Calculations on a (100)-oriented tetragonal Ag8Sb surface in I4/mmm, no. 139 (slab thickness = 8.7 Å) with DFT (LDA) (remark: doubtful) yield a work function φ of 4.5 eV.

Calculations on a (103)-oriented Ruddlesden–Popper Sr4V3O10 surface (terminated by O over SrO) with DFT-r2SCAN yield a work function φ of 3.5 eV.

Calculations on a (103)-oriented orthorhombic La3Pd4P4 surface in Immm, no. 71 with DFT-r2SCAN yield a work function φ of 2.8 eV.

Calculations on a (101)-oriented orthorhombic Y6GaAl2 surface in Immm, no. 71 (terminated by Y over Ga) with DFT-r2SCAN yield a work function φ of 3.2 eV.

Calculations on a (001)-oriented orthorhombic Hf2NiC surface in Cmcm, no. 63 (slab thickness = 5.1 Å) with DFT-r2SCAN yield a work function φ of 3.8 eV.

Calculations on a (10-10)-oriented rhombohedral Sc4Pd2AgIn surface in R-3m, no. 166 (slab thickness = 6.8 Å) with DFT-PBEsol yield a work function φ of 3.6 eV.

Calculations on a (102)-oriented monoclinic BaSrIr surface in P2_1/m, no. 11 with r²SCAN+rVV10 yield a work function φ of 2.4 eV.

With DFT-r2SCAN, we obtain for a (11-22)-oriented hexagonal LuSiB surface in P-6m2, no. 187 a work function φ of 3.9 eV.

Calculations on a (011)-oriented orthorhombic NiIr2 surface in Immm, no. 71 (terminated by Ir over Ir) with DFT-r2SCAN yield a work function φ of 5.6 eV.

With DFT-PBEsol, we obtain for a (100)-oriented monoclinic Sc5SbSe5 surface in C2/m, no. 12 (slab thickness = 5.8 Å) a work function φ of 3.8 eV.

Calculations on a (100)-oriented tetragonal BaSr3Pd surface in I4mm, no. 107 (slab thickness = 12.1 Å) with DFT-PBEsol yield a work function φ of 2.5 eV.

With DFT-r2SCAN, we obtain for a (10-11)-oriented hexagonal SrPd3Al2 surface in P6/mmm, no. 191 (terminated by a half-occupied layer of Al over Pd) a work function φ of 4.2 eV.

Calculations on a (001)-oriented tetragonal Ba2Ir3PdSb4 surface in P-4m2, no. 115 (terminated by Ba over Ir) with DFT-r2SCAN yield a work function φ of 1.9 eV.

Calculations on a (10-14)-oriented rhombohedral La2OS surface in R-3m, no. 166 with DFT-r2SCAN yield a work function φ of 1.5 eV.

Calculations on a (110)-oriented monoclinic Zr8N7 surface in C2/m, no. 12 (terminated by 2 Zr over 2 N, 2 Zr and 2 N) with DFT-r2SCAN yield a work function φ of 3.4 eV.

With DFT-r2SCAN, we obtain for a (101)-oriented tetragonal Fe2MnGa surface in I4/mmm, no. 139 (terminated by a half-occupied layer of Fe over Ga) a work function φ of 4.0 eV.

Calculations on a (10-13)-oriented hexagonal AuZn5 surface in P-62m, no. 189 with DFT-r2SCAN yield a work function φ of 4.3 eV.

With DFT-r2SCAN, we obtain for a (001)-oriented tetragonal Ba2Pd4In3Sn surface in P-4m2, no. 115 (terminated by a half-occupied layer of Ba over In) a work function φ of 2.3 eV.

Calculations on a (10-11)-oriented hexagonal MnBe2 surface in P6_3/mmc, no. 194 (terminated by a half-occupied layer of Be over 2 Be) with DFT-r2SCAN yield a work function φ of 4.5 eV.

Experiment gives Zn2Mo3O8 (P63mc) a work function of 4.6 eV (n-type, polycrystalline film, UPS). With DFT-r2SCAN, we obtain for a (10-10)-oriented hexagonal Zn2Mo3O8 surface in P6_3mc, no. 186 a work function φ of 4.1 eV.

With DFT-HSE06, we obtain for a (10-10)-oriented hexagonal Y3Rh2Au3 surface in P-62m, no. 189 (slab thickness = 6.2 Å) a work function φ of 3.5 eV.

With DFT-r2SCAN, we obtain for a (100)-oriented monoclinic Pd5Au7 surface in C2/m, no. 12 (slab thickness = 12.8 Å) a work function φ of 5.2 eV.

With DFT-r2SCAN, we obtain for a (10-11)-oriented trigonal ScCu3Al2 surface in P-3m1, no. 164 a work function φ of 4.1 eV.

With DFT-r2SCAN, we obtain for the (111) surface of Au4Al in P213 (ending in 3 Au over 3 Au and 3 Al) a work function φ of 5.0 eV.